K3In2GaO6 in C2/m by DFT (LDA) (remark: doubtful: it includes the strain energy of another functional's geometry) → formation energy -2.0 eV/atom
Fm-3m Pt (111)/P6/mmm NbB2 (0001) stack, lattice match 2 by r2SCAN+rVV10 → work of separation 5.89 J/m², shortest distance across 2.50 Å, contact potential 1.25 eV
CaSc3Ni8 in R3m, #160 by DFT-r2SCAN → bulk modulus 140 GPa
Ag2GaBS4 in I-4, #82, V_Ag⁰ center, under silver-rich conditions by r2SCAN+rVV10 → formation energy 0.8 eV